We ran r²SCAN on ZrSb2 (Pnma) and found that its unit cell volume is 291.4 Å³ and its number of formula units Z is 4.
We ran r²SCAN on rhombohedral Hf$_{2}$AsP (R3m, #160) and found that its unit cell volume (hexagonal axes) is 225.0 Å³, its number of formula units Z is 3 and its volume per atom is 18.75 Å³.
We ran WC on trigonal PbCdS$_{2}$ (P3m1, #156) and found that its unit cell volume is 116.3 Å³, its number of formula units Z is 1 and its volume per atom is 29.09 Å³.
When monoclinic KSc(SO$_{4}$)$_{2}$ (C2, #5) is calculated with PBE0, the unit cell volume is 398.9 Å³ and the number of formula units Z is 2.